Computed values

Co₅Ni₄ (I4/mmm), +2.25% shear strain between [001] and [110] by GGA-PBEsol => D(E) averaged from about 0.2 eV below to about 0.2 eV above EF 1.024 states/eV per atom, degree of spin polarisation around EF -69.90 %, largest local magnetic moment (spin contribution) 1.637 μB, energy relative to the unstrained structure 2.853 meV/atom, shear stress 3.857 GPa
Tm₆UO₁₂ (R3̄), oxygen vacancy, site 18f at 0.03 0.22 0.4, in the growth that favours it most by r2SCAN with HSE06 band edges (remark: further charges may be stable) => defect formation energy with EF halfway between the VBM and CBM -0.22 eV
SrHo₂CuO₅ (Pnma) by r2SCAN+U (remark: 4f levels left out) => hull distance 22 meV/atom, density 7.93 g/cm3, M_tot (excl. 4f) 0.00 μB per formula unit
RaSr₂MgSi₂O₈ (P3̄m1) by r2SCAN + spin-orbit coupling => valence-band spin splitting Δv 0.00 meV, linear-in-k valence-band spin-splitting parameter 0.00 eV Å, conduction-electron spin splitting 0.00 meV, spin-splitting parameter α of the conduction band 0.00 eV Å
FrRb₂PtO₄ (Immm) by r2SCAN meta-GGA => AFM–PM transition temperature TN 13 K, MFA critical temperature Tc 40 K, Curie–Weiss temperature -39 K
AgBi₂InS₅ (Cmc2₁), bismuth-on-silver antisite by r2SCAN with HSE06 band edges => trap level Et − Ev (+2/-2) 1.47 eV, trap depth Ec − Et (+2/-2) 0.39 eV, trap level Et − Ev (-2/-4) 1.63 eV, trap depth Ec − Et (-2/-4) 0.24 eV
TaMnB4 (P6/mmm) by r2SCAN meta-GGA => stiffness coefficient c11 609 GPa, stiffness coefficient c12 106 GPa, stiffness coefficient c13 101 GPa, stiffness coefficient c33 208 GPa, stiffness coefficient c44 142 GPa
Y₄RuCu₃ (P4/mmm) by DFT-LDA => atomic volume 18.9 Å³/atom
KYP₄O₁₂ (P2₁) by r2SCAN meta-GGA => hole effective mass along the b axis 2.8 mₑ, effective mass of holes at an angle of 19° to [101̄] 6.7 mₑ, effective mass of holes at 23° to the bc-plane normal 26 mₑ
MnRh₂Pt (P4/mmm) by r2SCAN meta-GGA => maximum ρλ over the transport axes 10.1 ×10⁻¹⁶ Ω m²
RhCu₃ (P6̄m2) by MACE-MPA-0 (machine-learned potential) => compression modulus 149 GPa
Nb₁₂MnAl₃ (Pmmm) by r2SCAN meta-GGA => D(EF) 0.98 per eV per atom
NiMn₅S₈ (F4̄3m) by r2SCAN meta-GGA => μ_0M_s 0.42 T, electron spin polarisation at εF 99 %
AuGaTe₂ (P1), +1% biaxial strain in the (001) plane by HSE06+D3(BJ) => theoretical direct gap Eg,dir 1.300 eV
melt-quenched amorphous SiCN:H (31 at.% Si, 35 at.% C, 16 at.% N and 18 at.% H, 2.638 g/cc) by r2SCAN+rVV10 (remark: a learned potential made the glass; this method failed its lab check; its conductivities tend to be low) => harmonic (Allen-Feldman) thermal conductivity at 600 K 1.38 W m⁻¹ K⁻¹
In₃PAsSb (Cm) by HSE06 hybrid DFT => theoretical band gap Eg 0.39 eV
K2NaInSb2 (Cmce) by r2SCAN+rVV10 => heat of formation -0.62 eV atom⁻¹
Mn6AlSi (P4/mmm) by r2SCAN meta-GGA => μ_0M_s 0.35 T, electron spin polarisation at εF -77 %
Rb4RhGeCl12 (P4/mmm) by HSE06 hybrid DFT => size of the largest magnetic moment inside any rhodium atomic sphere 0.68 μB
amorphous Ta2O5, Cr on Ta's site, mean over sites, Fermi level at the valence band's top, against bcc Cr and bcc Ta by r2SCAN meta-GGA (remark: the same calculation in HSE06 failed its lab check; a learned potential made the glass) => formation energy E^f[X^q] at q = +1 3.68 eV, formation energy E^f[X^q] at q = 0 4.88 eV, formation energy E^f[X^q] at q = -1 6.41 eV, formation energy E^f[X^q] at q = -2 8.31 eV, formation energy E^f[X^q] at q = -3 11.76 eV
IrSbSe (Pca2₁), electrons by HSE06 + spin-orbit coupling => maximum S²σ/τ at 300 K 6.4 ×10¹⁰ W/(m K² s), maximum S²σ/τ at 600 K 22 ×10¹⁰ W/(m K² s), maximum S²σ/τ at 900 K 43 ×10¹⁰ W/(m K² s)
Na₃PaO₄ (P2/c) by r2SCAN+rVV10 => heat of formation -2.75 eV atom⁻¹
SbSCl (C2/m) by HSE06+D3(BJ) => theoretical direct gap Eg,dir 2.366 eV
Mg₄ZnGa₃ (P4/mmm) by r2SCAN meta-GGA => CIELAB lightness 91, a* (CIELAB colour) 13, CIE b* 12, chroma C* 17
CaAl₂SiO₆ (C2/c) by r2SCAN meta-GGA => hull distance 74 meV/atom, energy of cohesion 6.33 eV atom⁻¹, density 2.68 g/cm3 [experiment: density 3.435 g/cm³ (diopside type, 298 K, X-ray)]
BaCu2Sn2 (P4/nmm) by r2SCAN meta-GGA => heat of formation -0.35 eV atom⁻¹
zinc-blende Ge₀.₅Si₀.₅ (F4̄3m), palladium replacing germanium, in the growth that favours it most by r2SCAN with HSE06 band edges (remark: further charges may be stable) => defect formation energy of the -1 charge state for EF at the valence band edge 2.57 eV, defect formation energy of the -2 charge state for EF at the valence band edge 3.62 eV, defect formation energy of the -3 charge state for EF at the valence band edge 5.19 eV
ordered Zr₀.₇₅Ti₀.₂₅ (Pmmn) by r2SCAN meta-GGA => Zr 4d projected DOS at the Fermi level (states/eV per Zr atom) 0.66, Ti 3d projected DOS at the Fermi level (states/eV per Ti atom) 1.09
AlB₂P₂As (Imm2), +0.5% biaxial strain in the (100) plane by LC-ωPBE => theoretical band gap Eg 5.61 eV
Pd₈AuSn₂ (Immm), (001) face, 6.0 Å film by SG4 (remark: doubtful: it includes the strain energy of another functional's geometry) => surface energy per unit area 1.71 J/m^2
SrMnCl₄ (I4₁/amd) by r2SCAN+U+rVV10 => separation of the two highest valence bands in the VBM spin channel 0.00 eV
Ba₂Ru₂O₇ (Fd3̄m) by r2SCAN meta-GGA => theoretical band gap Eg 0.00 eV